Task: estimate the DFT (r2SCAN) result for Ru₅PtAl₆ (Immm).
Answer: reflectivity for light of wavelength 450 nm 39 %, reflectivity for light of wavelength 550 nm 33 %, reflectivity for light of wavelength 633 nm 31 % and reflectivity for light of wavelength 650 nm 33 %

Q: What does DFT (r2SCAN) give for RhPdZn₂ (P4/mmm)?
A: The reflectivity for light of wavelength 450 nm is 48 %, the reflectivity for light of wavelength 550 nm is 56 %, the reflectivity for light of wavelength 633 nm is 57 % and the reflectivity for light of wavelength 650 nm is 58 %.

Task: estimate the DFT (r2SCAN) result for NiPdSi₂ (P2₁/m).
Answer: reflectivity for light of wavelength 450 nm 49 %, reflectivity for light of wavelength 550 nm 48 %, reflectivity for light of wavelength 633 nm 48 % and reflectivity for light of wavelength 650 nm 48 %

Task: estimate the DFT (r2SCAN) result for ScTiAu₄Al₂ (P4/mmm).
Answer: reflectivity for light of wavelength 450 nm 50 %, reflectivity for light of wavelength 550 nm 49 %, reflectivity for light of wavelength 633 nm 49 % and reflectivity for light of wavelength 650 nm 50 %

Task: estimate the DFT (r2SCAN) result for CaPdZn (C2/m).
Answer: reflectivity for light of wavelength 450 nm 54 %, reflectivity for light of wavelength 550 nm 66 %, reflectivity for light of wavelength 633 nm 68 % and reflectivity for light of wavelength 650 nm 68 %

Task: estimate the DFT (r2SCAN) result for Cu₆SnWS₈ (P4̄m2).
Answer: reflectivity for light of wavelength 450 nm 39 %, reflectivity for light of wavelength 550 nm 36 %, reflectivity for light of wavelength 633 nm 37 % and reflectivity for light of wavelength 650 nm 38 %

Q: What does DFT (r2SCAN) give for TiIrZn₂ (P2₁/m)?
A: The reflectivity for light of wavelength 450 nm is 49 %, the reflectivity for light of wavelength 550 nm is 49 %, the reflectivity for light of wavelength 633 nm is 53 % and the reflectivity for light of wavelength 650 nm is 53 %.

Task: estimate the DFT (r2SCAN) result for EuPdTeO₆ (P312).
Answer: reflectivity for light of wavelength 450 nm 21 %, reflectivity for light of wavelength 550 nm 17 %, reflectivity for light of wavelength 633 nm 15 % and reflectivity for light of wavelength 650 nm 14 %

Q: What does DFT (r2SCAN) give for ZnAlB (P3̄m1)?
A: The reflectivity for light of wavelength 450 nm is 77 %, the reflectivity for light of wavelength 550 nm is 73 %, the reflectivity for light of wavelength 633 nm is 76 % and the reflectivity for light of wavelength 650 nm is 77 %.

Task: estimate the DFT (r2SCAN) result for Hf₂CoIr (P4/mmm).
Answer: reflectivity for light of wavelength 450 nm 42 %, reflectivity for light of wavelength 550 nm 45 %, reflectivity for light of wavelength 633 nm 45 % and reflectivity for light of wavelength 650 nm 47 %

Task: estimate the DFT (r2SCAN) result for YAu₃Ga₂ (C2/m).
Answer: reflectivity for light of wavelength 450 nm 57 %, reflectivity for light of wavelength 550 nm 63 %, reflectivity for light of wavelength 633 nm 66 % and reflectivity for light of wavelength 650 nm 67 %

Task: estimate the DFT (r2SCAN) result for Ca3AuZn2 (P4/mmm).
Answer: reflectivity for light of wavelength 450 nm 46 %, reflectivity for light of wavelength 550 nm 42 %, reflectivity for light of wavelength 633 nm 70 % and reflectivity for light of wavelength 650 nm 73 %